Calculated properties

Na4MgCu in I422; WC; unit cell volume: 330.4 Å³; number of atoms in the cell: 12
rock-salt LiI; PBEsol; unit cell volume: 205.6 Å³; number of atoms in the cell: 8
Sr3STe2 in I4/mmm; HSE06; unit cell volume (Z = 2): 412.1 Å³
ZnGaAsO in Pca21; r²SCAN; unit cell volume: 264.7 Å³; number of formula units Z: 4
Li2TaNbO6 in Fm-3m; LDA; unit cell volume (40 atoms): 472.1 Å³; volume per atom: 11.80 Å³
Cr3Ir in Pm-3n; optB86b-vdW; unit cell volume (Z = 2): 99.44 Å³; volume per atom: 12.43 Å³
Ta4MoTe2 in I4/mmm; r2SCAN+rVV10; unit cell volume (14 atoms): 288.3 Å³
PbSnO3 in R3c; WC; unit cell volume (hexagonal axes): 412.0 Å³; number of formula units Z: 6
RbCaSbBr6 in P312; r²SCAN; unit cell volume: 354.4 Å³; number of atoms in the cell: 9
SnSiGe2 in Cm; PET-OMat-S (machine-learned potential); unit cell volume: 409.6 Å³; number of atoms in the cell: 16
Sc6RuSb2 in P-62m; r²SCAN; unit cell volume: 200.6 Å³; number of atoms in the cell: 9; volume per atom: 22.29 Å³
LaBiO4 in C2/c; r²SCAN; unit cell volume (24 atoms): 348.7 Å³
InGa3NAs3 in Pm; HSE06; unit cell volume (8 atoms): 165.4 Å³
ZrSn3O8 in I-42m; SevenNet-0 (machine-learned potential); unit cell volume (24 atoms): 287.3 Å³; volume per atom: 11.97 Å³
LiAlZr2O6 in P4/mmm; PBEsol; unit cell volume: 130.7 Å³; number of atoms in the cell: 10; volume per atom: 13.07 Å³
RbLi2As in Fm-3m; LDA; unit cell volume: 326.6 Å³; number of formula units Z: 4; volume per atom: 20.41 Å³
AgScSe2 in Pccn; r2SCAN+rVV10; unit cell volume: 356.2 Å³; number of atoms in the cell: 16
CePbAl2O6 in R32; PBE; unit cell volume (hexagonal axes): 332.6 Å³; number of formula units Z: 3; volume per atom: 11.09 Å³
SbSe in P-3m1; r2SCAN+rVV10; unit cell volume (12 atoms): 336.6 Å³
CdSiO3 in Cm; SevenNet-0 (machine-learned potential); unit cell volume (20 atoms): 232.1 Å³; volume per atom: 11.61 Å³
Au2CuSn in R3m; SevenNet-0 (machine-learned potential); unit cell volume (hexagonal axes): 236.1 Å³; number of atoms in the cell: 12
SrCaHf2O6 in P42mc; r2SCAN+rVV10; unit cell volume: 524.0 Å³; number of atoms in the cell: 40; volume per atom: 13.10 Å³
WTi2SnS8 in C2/m; PET-MAD-S 1.6 (machine-learned potential); unit cell volume: 491.8 Å³; number of atoms in the cell: 24
BaB2PbO6 in R-3; LDA; unit cell volume (hexagonal axes): 399.6 Å³; number of formula units Z: 3
GdIn17SiSe8S9 in R3m; r2SCAN+rVV10; unit cell volume (hexagonal axes, Z = 3): 3362 Å³
CoCuAl3 in I4mm; PBEsol; unit cell volume: 128.0 Å³; number of atoms in the cell: 10
LT-TbTiGe; r²SCAN; unit cell volume (Z = 2): 127.0 Å³
orthorhombic CaCl2 in Pnnm; r2SCAN+rVV10; unit cell volume (6 atoms): 164.2 Å³
KCuC2 in P4/mmm; r²SCAN; unit cell volume: 89.05 Å³; number of formula units Z: 1
InAl3As2P2 in P3m1; GFN1-xTB (tight binding); unit cell volume (8 atoms): 181.3 Å³
In3GaP3As in Amm2; PET-MAD-S 1.6 (machine-learned potential); unit cell volume (16 atoms): 399.8 Å³; volume per atom: 24.98 Å³
CaLuNi2As2 in P-3m1; r²SCAN; unit cell volume (6 atoms): 109.3 Å³